PBEsol+D3(BJ) run on ordered Ba₀.₇₅Ca₀.₂₅Te₀.₂₅Se₀.₇₅ (Amm2, #38) (remark: doubtful: it includes the strain energy of another functional's geometry) finished: ΔE_mix vs. Cmmm Ba₃CaSe₄ and Cmmm Ba₃CaTe₄ = 6.304 meV atom⁻¹